Simulation summary

| Compound | Symmetry | Theory | Volume of the conventional unit cell (Z = 2) [Å³] |
|---|---|---|---|
| O7Sc2SiTi | Cm, monoclinic | MACE-MPA-0+D3(BJ) (machine-learned potential) | 272.8 |